Task: estimate the r²SCAN result for YPd2Au6 in C2/m.
Answer: elastic modulus c46 -2.7 GPa

Q: What does r²SCAN give for Mg8ZnGa2 in C2/m?
A: The elastic modulus c11 is 71.2 GPa, the elastic modulus c12 is 28.7 GPa, the elastic modulus c13 is 29.2 GPa, the elastic modulus c22 is 90.0 GPa, the elastic modulus c23 is 35.5 GPa and the elastic modulus c33 is 74.5 GPa.

Q: What does r²SCAN+rVV10 give for Y₆SnTe₂Se₃ in C2/m?
A: The elastic modulus c11 is 123 GPa, the elastic modulus c12 is 37.2 GPa, the elastic modulus c13 is 55.7 GPa, the elastic modulus c22 is 123 GPa, the elastic modulus c23 is 55.7 GPa and the elastic modulus c33 is 112 GPa.

Q: What does r²SCAN give for Li₂Ti₂CoIrSi₂ in P4̄m2?
A: The elastic modulus c11 is 332 GPa, the elastic modulus c12 is 53.4 GPa, the elastic modulus c13 is 126 GPa, the elastic modulus c33 is 275 GPa, the elastic modulus c44 is 139 GPa and the elastic modulus c66 is 73.5 GPa.